First-principles data

| Crystal | Space group | Method | Result |
|---|---|---|---|
| AgBiSb2Te4 | Cmmm, orthorhombic | DFT (PBEsol) | conventional cell volume (16 atoms) 465.9 Å³ |
| cubic tantalum carbide | - | DFT (PBE) | volume of the unit cell (8 atoms) 89.82 Å³ |
| PbTi2SnO6 | Amm2 | BLYP | unit cell volume 301.2 Å³; number of formula units Z 2; volume per atom 15.06 Å³ |
| nickel | Im-3m, cubic | revPBE | unit cell volume (2 atoms) 22.36 Å³ |
| SrP2PtO6 | R-3m, rhombohedral | MACE-MPA-0 (machine-learned potential) | unit cell volume (hexagonal axes) 391.8 Å³; number of formula units Z 3 |
| Ge4S7Te | R3m, rhombohedral | DFT (PBEsol) | cell volume (hexagonal axes) 722.8 Å³; number of formula units Z 3 |
| FeCoPd6 | P4/mmm, tetragonal | DFT (r2SCAN) | volume of the unit cell (Z = 1) 114.7 Å³ |
| PbIBr | Pnma | r2SCAN+rVV10 | unit cell volume (Z = 4) 403.7 Å³ |
| Zn2GeTe4 | I-42m | DFT (r2SCAN) | unit cell volume (14 atoms) 434.0 Å³ |
| Cs2BaZnCdS4 | Cm, monoclinic | DFT (r2SCAN) | volume of the unit cell 565.2 Å³; number of atoms in the cell 18 |
| Ru2AuGa | P4/mmm | LAK | unit cell volume 61.60 Å³; number of atoms in the cell 4 |
| Ti3Ni4Ge2SnSi | Imm2, orthorhombic | DFT (r2SCAN) | volume of the conventional unit cell (Z = 2) 313.2 Å³ |
| Ta3RhFe2Al3 | P-62m | optPBE-vdW | unit-cell volume 134.2 Å³; number of formula units Z 1 |
| In2GaP2As | Cm, monoclinic | AM05 | unit-cell volume 600.2 Å³; number of formula units Z 4 |
| Sr2Rh3PdBi4 | P-4m2, tetragonal | r2SCAN+rVV10 | unit cell volume (Z = 1) 241.1 Å³; volume per atom 24.11 Å³ |
| Cs3Cl2Br | Immm, orthorhombic | WC | volume of the conventional unit cell (Z = 2) 518.1 Å³ |